Calculated properties

formula; space group; method; result
trigonal Al2 Ga1 P3; P3m1; PBE; "volume of the unit cell 125.2 Å³; number of atoms in the cell 6; volume per atom 20.86 Å³"
monoclinic Co1 Ge2 Sc2; C2/m; r²SCAN; unit-cell volume (20 atoms) 339.8 Å³
orthorhombic Ta3 Ti2 W3; Immm; HISS; unit cell volume (Z = 2) 268.8 Å³
KLiSi2O5; P21; r²SCAN; "unit cell volume 235.4 Å³; number of atoms in the cell 18"
monoclinic Pd1 Se4 Te1; C2/m; r2SCAN+rVV10; "unit cell volume (Z = 2) 290.3 Å³; volume per atom 24.19 Å³"
cubic Rh1 Ru1 Ti2; Fm-3m; r²SCAN; unit cell volume (16 atoms) 232.6 Å³
Ti2SnZrS8; P3m1; r2SCAN+rVV10; volume of the unit cell (Z = 1) 253.6 Å³
cubic Mo1 Ni2; Fd-3m; MS2; "conventional cell volume 283.8 Å³; number of formula units Z 8; volume per atom 11.82 Å³"